According to DFT (r2SCAN), Ca2FeNi3As4 (P-4m2) has a Ca 3d partial density of states at the Fermi level per eV per Ca atom of 0.18, a Fe 3d partial density of states at the Fermi level per eV per Fe atom of 1.06, a Ni 3d partial density of states at the Fermi level per eV per Ni atom of 0.61, an As 4s partial density of states at the Fermi level per eV per As atom of 0.037 and an As 4p partial density of states at the Fermi level per eV per As atom of 0.28.
At the DFT (r2SCAN) level, Sc2RuCuGa4 (Amm2) shows a Sc 3d partial density of states at the Fermi level per eV per Sc atom of 0.83, a Ru 4d partial density of states at the Fermi level per eV per Ru atom of 0.77, a Cu 3d partial density of states at the Fermi level per eV per Cu atom of 0.10, a Ga 4s partial density of states at the Fermi level per eV per Ga atom of 0.037 and a Ga 4p partial density of states at the Fermi level per eV per Ga atom of 0.31.
According to DFT (r2SCAN), Y5CSe4 (I4/mmm) has an Y 4d partial density of states at the Fermi level per eV per Y atom of 0.58, a C 2p partial density of states at the Fermi level per eV per C atom of 0.095 and a Se 4p partial density of states at the Fermi level per eV per Se atom of 0.061.
At the DFT (r2SCAN) level, ScNiPdGa (F-43m) shows a Sc 3d partial density of states at the Fermi level per eV per Sc atom of 0.51, a Ni 3d partial density of states at the Fermi level per eV per Ni atom of 0.62, a Pd 4d partial density of states at the Fermi level per eV per Pd atom of 0.25, a Ga 4s partial density of states at the Fermi level per eV per Ga atom of 0.047 and a Ga 4p partial density of states at the Fermi level per eV per Ga atom of 0.47.
According to r2SCAN+rVV10, Y6GaTe3Se2 (C2/m) has an Y 4d partial density of states at the Fermi level per eV per Y atom of 0.65, a Ga 4s partial density of states at the Fermi level per eV per Ga atom of 0.005, a Ga 4p partial density of states at the Fermi level per eV per Ga atom of 0.17, a Te 5s partial density of states at the Fermi level per eV per Te atom of 0.004, a Te 5p partial density of states at the Fermi level per eV per Te atom of 0.086 and a Se 4p partial density of states at the Fermi level per eV per Se atom of 0.052.
At the DFT (r2SCAN) level, WFePd14 (P4/mmm) shows a W 5d partial density of states at the Fermi level per eV per W atom of 1.02, a Fe 3d partial density of states at the Fermi level per eV per Fe atom of 0.65 and a Pd 4d partial density of states at the Fermi level per eV per Pd atom of 0.75.
According to DFT (r2SCAN), V6MnIn (Pm-3) has a V 3d partial density of states at the Fermi level per eV per V atom of 0.63, a Mn 3d partial density of states at the Fermi level per eV per Mn atom of 0.58, an In 5s partial density of states at the Fermi level per eV per In atom of 0.010 and an In 5p partial density of states at the Fermi level per eV per In atom of 0.082.
According to r2SCAN+rVV10, InGa2Se4 (P-42m) has an In 5s partial density of states at the Fermi level per eV per In atom of 0.35, an In 5p partial density of states at the Fermi level per eV per In atom of 0.13, a Ga 4s partial density of states at the Fermi level per eV per Ga atom of 0.25, a Ga 4p partial density of states at the Fermi level per eV per Ga atom of 0.12 and a Se 4p partial density of states at the Fermi level per eV per Se atom of 0.19.
According to DFT (r2SCAN), CrIrAl2 (Fm-3m) has a Cr 3d partial density of states at the Fermi level per eV per Cr atom of 0.63, an Ir 5d partial density of states at the Fermi level per eV per Ir atom of 0.34 and an Al 3p partial density of states at the Fermi level per eV per Al atom of 0.10.
At the DFT (r2SCAN) level, tetragonal yttrium dicarbide (I4/mmm) shows an Y 4d partial density of states at the Fermi level per eV per Y atom of 0.40 and a C 2p partial density of states at the Fermi level per eV per C atom of 0.15.
According to DFT (r2SCAN), Ag5Se2F (Cm) has an Ag 4d partial density of states at the Fermi level per eV per Ag atom of 0.059, a Se 4p partial density of states at the Fermi level per eV per Se atom of 0.46 and a F 2p partial density of states at the Fermi level per eV per F atom of 0.016.
According to r2SCAN+rVV10, half-Heusler GdPtBi has a Gd 5d partial density of states at the Fermi level per eV per Gd atom of 0.016, a Gd 4f partial density of states at the Fermi level per eV per Gd atom of 0.001, a Pt 5d partial density of states at the Fermi level per eV per Pt atom of 0.001, a Bi 6s partial density of states at the Fermi level per eV per Bi atom of 0.00 and a Bi 6p partial density of states at the Fermi level per eV per Bi atom of 0.005.
At the r2SCAN+rVV10 level, Bi2Ta3Se6 (P63/mcm) shows a Bi 6s partial density of states at the Fermi level per eV per Bi atom of 0.008, a Bi 6p partial density of states at the Fermi level per eV per Bi atom of 0.12, a Ta 5d partial density of states at the Fermi level per eV per Ta atom of 0.90 and a Se 4p partial density of states at the Fermi level per eV per Se atom of 0.11.
According to DFT (r2SCAN), Rh5PtZn6 (Cmmm) has a Rh 4d partial density of states at the Fermi level per eV per Rh atom of 0.65, a Pt 5d partial density of states at the Fermi level per eV per Pt atom of 0.25 and a Zn 3d partial density of states at the Fermi level per eV per Zn atom of 0.018.
According to DFT (r2SCAN), HfCoSi (Pnma) has a Hf 5d partial density of states at the Fermi level per eV per Hf atom of 0.51, a Co 3d partial density of states at the Fermi level per eV per Co atom of 0.50 and a Si 3p partial density of states at the Fermi level per eV per Si atom of 0.12.
At the r2SCAN+U level, Ag2CuF5 (Pbam) shows an Ag 4d partial density of states at the Fermi level per eV per Ag atom of 0.62, a Cu 3d partial density of states at the Fermi level per eV per Cu atom of 0.71 and a F 2p partial density of states at the Fermi level per eV per F atom of 0.24.
According to DFT (r2SCAN), ScTi5N4 (C2/m) has a Sc 3d partial density of states at the Fermi level per eV per Sc atom of 0.18, a Ti 3d partial density of states at the Fermi level per eV per Ti atom of 0.69 and a N 2p partial density of states at the Fermi level per eV per N atom of 0.055.
At the DFT (r2SCAN) level, LaPd2Al (P63/mmc) shows a La 5d partial density of states at the Fermi level per eV per La atom of 0.64, a La 4f partial density of states at the Fermi level per eV per La atom of 0.091, a Pd 4d partial density of states at the Fermi level per eV per Pd atom of 0.15 and an Al 3p partial density of states at the Fermi level per eV per Al atom of 0.64.
At the DFT (r2SCAN) level, In5Bi (Cmmm) shows an In 5s partial density of states at the Fermi level per eV per In atom of 0.11, an In 5p partial density of states at the Fermi level per eV per In atom of 0.28, a Bi 6s partial density of states at the Fermi level per eV per Bi atom of 0.044 and a Bi 6p partial density of states at the Fermi level per eV per Bi atom of 0.49.
At the DFT (r2SCAN) level, La2Pt4AlSi3 (P-4m2) shows a La 5d partial density of states at the Fermi level per eV per La atom of 0.72, a La 4f partial density of states at the Fermi level per eV per La atom of 0.074, a Pt 5d partial density of states at the Fermi level per eV per Pt atom of 0.30, an Al 3p partial density of states at the Fermi level per eV per Al atom of 0.49 and a Si 3p partial density of states at the Fermi level per eV per Si atom of 0.38.
At the DFT (r2SCAN) level, HfTi2Mo (P4/mmm) shows a Hf 5d partial density of states at the Fermi level per eV per Hf atom of 1.44, a Ti 3d partial density of states at the Fermi level per eV per Ti atom of 1.32 and a Mo 4d partial density of states at the Fermi level per eV per Mo atom of 1.18.
At the DFT (r2SCAN) level, MgMn2Au4Al (P4/mmm) shows a Mn 3d partial density of states at the Fermi level per eV per Mn atom of 0.36, an Au 5d partial density of states at the Fermi level per eV per Au atom of 0.060 and an Al 3p partial density of states at the Fermi level per eV per Al atom of 0.36.
According to r2SCAN+rVV10, MgZrSb2 (Imm2) has a Zr 4d partial density of states at the Fermi level per eV per Zr atom of 0.43, a Sb 5s partial density of states at the Fermi level per eV per Sb atom of 0.005 and a Sb 5p partial density of states at the Fermi level per eV per Sb atom of 0.18.
At the DFT (r2SCAN) level, FeRuRhSn (F-43m) shows a Fe 3d partial density of states at the Fermi level per eV per Fe atom of 0.87, a Ru 4d partial density of states at the Fermi level per eV per Ru atom of 0.30, a Rh 4d partial density of states at the Fermi level per eV per Rh atom of 0.55, a Sn 5s partial density of states at the Fermi level per eV per Sn atom of 0.013 and a Sn 5p partial density of states at the Fermi level per eV per Sn atom of 0.18.